Simulation summary

LiCa2NSe in #123 was studied in DFT-PBEsol, where its cell volume V equals 90.07 Å³ and its number of atoms in the cell equals 5. Pd2SBr2 in #141 was studied in r2SCAN+rVV10, where its unit cell volume (20 atoms) equals 572.4 Å³. C14H4N4F6 in #2 was studied in r2SCAN+rVV10, where its volume of the conventional unit cell (Z = 1) equals 294.3 Å³. BaPd2Al in P63/mmc was studied in mBEEF, where its unit cell volume equals 191.0 Å³ and its number of atoms in the cell equals 8. LiTiP2S6 in #149 was studied in r2SCAN+rVV10, where its cell volume (Z = 1) equals 200.3 Å³. Within DFT-PBEsol, ScPtO4 in P-1 is found to have a volume of the unit cell (Z = 1) of 71.87 Å³. CuCNS in #36 was studied in DFT-r2SCAN, where its cell volume equals 271.1 Å³ and its number of atoms in the cell equals 16. Within DFT-PBE, PtPd2NiSi3Ge in #6 is found to have a unit-cell volume (8 atoms) of 119.7 Å³. TiPtAl2 in #123 was studied in DFT-r2SCAN, where its conventional cell volume (Z = 1) equals 60.86 Å³ and its volume per atom equals 15.22 Å³. Within DFT-r2SCAN, LiPt4Cu7 in #10 is found to have a conventional cell volume of 153.8 Å³ and a number of atoms in the cell of 12. NbI3Br in C2 was studied in r2SCAN+rVV10, where its volume of the conventional unit cell (20 atoms) equals 695.2 Å³. Within BEEF-vdW, Pb6SiGeO2 in #123 is found to have a volume of the conventional unit cell (10 atoms) of 259.1 Å³.